First-principles data

Compound; Symmetry; Theory; Remark; Bulk modulus [GPa]; experimental value
GaPtDy; Pnma; r2SCAN; -; 125; -
BeRu₃V₂; P3̄m1; r2SCAN; -; 265; -
PtRh₄; Immm; r2SCAN; -; 282; -
Mn₃SiC; Cmcm; r2SCAN; -; 187; -
HfN; P6₃/mmc; r2SCAN; -; 278; HfN (rock salt, Fm-3m): bulk modulus = 306 GPa
brownmillerite GaMnSr₂O₅; -; r2SCAN+U; -; 126; -
VCrMgS₄; Imma; r2SCAN; -; 86; -
CoSc₂GeSi; C2/m; PBEsol; -; 124; -
D024 Ni₃Ti; -; PBEsol; -; 217; -
Ti₂ZnLa₂O₈; P4̄m2; r2SCAN; -; 151; -
Ir₂EuAs₂; P4/nmm; r2SCAN; -; 152; -
Al₆P₅As; C222; PBEsol; -; 84; -
CrCu5; P4/mmm; MACE-MPA-0 (machine-learned potential); not the ground state; 126; -
VTa₅; Cmmm; HSE06; -; 199; -
Zn₂YPr₂Ca; P4mm; r2SCAN; -; 37; -
IrSc₃O; Cmcm; r2SCAN; -; 132; -